1. RuO(OH) [Pmn21]: r2SCAN formation energy -0.99 eV/atom
2. Ba2CuAu [R3m]: PET-OMat-S (machine-learned potential) formation energy -0.38 eV/atom